DFT results

crystal & symmetry & method & remark & net moment [μB per formula unit] \\
\hline
FeRuAu2O8 & I-4 & GGA-PBEsol & another spin order may be lower & 1.20 \\